## La2ScMg (space group P4/mmm, No. 123)
r²SCAN results
field gradient Vzz (La): -7.53 ×10²¹ V/m²
field gradient's asymmetry (La): 0.41
quadrupole coupling size (La): 37.5 MHz
highest NQR line (La): 7.90 MHz
field gradient Vzz (Sc): -1.83 ×10²¹ V/m²
field gradient's asymmetry (Sc): 0.00

## Sc11Ni4Al9 (space group Cmmm, No. 65)
r²SCAN results
volume: 17.9 Å³/atom

## CoGa2 (space group Fddd, No. 70)
r²SCAN results
remark: metallic, and in good metals electrons carry most of the heat
bulk over shear modulus: 2.25
longitudinal sound speed: 4.78 km/s
transverse sound speed: 2.53 km/s
mean sound speed: 2.82 km/s
Debye temperature: 348 K
minimum lattice thermal conductivity: 0.94 W/(m K)

## Nb2AsP (space group R3m, No. 160)
r²SCAN results
density of states within about 0.2 eV of the Fermi level: 0.791 states/eV per atom
mean Fermi velocity: 4.525 10⁵ m/s
Drude plasma energy (mean over directions): 5.506 eV
Drude plasma energy (in the basal plane): 5.135 eV
resistivity times mean free path, ρλ (mean over directions): 8.494 10⁻¹⁶ Ω m²
resistivity times mean free path, ρλ (in the basal plane): 9.955 10⁻¹⁶ Ω m²